Computed values

According to vdW-DF3-opt2, Sc3InO in #221 has a conventional cell volume of 85.59 Å³ and a number of formula units Z of 1.
According to LDA, ReVS3Se in #156 has a conventional cell volume (Z = 1) of 97.07 Å³.
At the r2SCAN level, YCoBN in #129 shows a conventional cell volume of 89.52 Å³ and a number of formula units Z of 2.
According to PBEsol, Sc2V2PdCu in #123 has a conventional cell volume (6 atoms) of 95.29 Å³.
At the r2SCAN level, SrMgGe in #62 shows a conventional cell volume of 309.4 Å³, a number of atoms in the cell of 12 and a volume per atom of 25.78 Å³.
At the PBEsol level, AgIn in #65 shows a conventional cell volume (Z = 2) of 80.15 Å³ and a volume per atom of 20.04 Å³.
At the PBE level, MoSi2-type TaNi2 shows a conventional cell volume (Z = 2) of 79.58 Å³.
According to PET-OMAD-S (machine-learned potential), BaHgAs in #194 has a conventional cell volume (6 atoms) of 176.9 Å³.